DFT results

At the r2SCAN with spin–orbit coupling level, p-type conduction in Sr3Zr2O7 (I4/mmm) shows a S at carrier concentration 1e+18 cm⁻³ and T = 300 K of 622 μV/K, a S at carrier concentration 1e+19 cm⁻³ and T = 300 K of 424 μV/K, a S at carrier concentration 1e+20 cm⁻³ and T = 300 K of 232 μV/K and a S at carrier concentration 1e+21 cm⁻³ and T = 300 K of 102 μV/K.
According to r2SCAN with spin–orbit coupling, holes in MgCd4S5 (I-4) has a S at carrier concentration 1e+18 cm⁻³ and T = 300 K of 617 μV/K, a S at carrier concentration 1e+19 cm⁻³ and T = 300 K of 420 μV/K, a S at carrier concentration 1e+20 cm⁻³ and T = 300 K of 233 μV/K and a S at carrier concentration 1e+21 cm⁻³ and T = 300 K of 83 μV/K.
According to r2SCAN with spin–orbit coupling, holes in HgZnTe2 (I-42d) (remark: The undoped crystal's own electrons and holes change the coefficient by 10 μV/K or more up to 10¹⁸ per cm³ at 600 K and up to 10¹⁹ at 900 K, and the second set's often at heavier doping and lower temperature too. Those values, of which some even have their sign reversed, hang on the gap, and on giving electrons and holes the same relaxation time. r2SCAN usually makes a gap too narrow. HSE06 gives these bands a gap of 0.79 eV) has a S at carrier concentration 1e+18 cm⁻³ and T = 300 K of 442 μV/K, a S at carrier concentration 1e+19 cm⁻³ and T = 300 K of 250 μV/K, a S at carrier concentration 1e+20 cm⁻³ and T = 300 K of 92 μV/K and a S at carrier concentration 1e+21 cm⁻³ and T = 300 K of 27 μV/K.
According to HSE06 with spin–orbit coupling, electrons as charge carriers in Cs2Li2GeO4 (P-1) has a S at carrier concentration 1e+18 cm⁻³ and T = 300 K of -379 μV/K, a S at carrier concentration 1e+19 cm⁻³ and T = 300 K of -191 μV/K and a S at carrier concentration 1e+20 cm⁻³ and T = 300 K of -58 μV/K.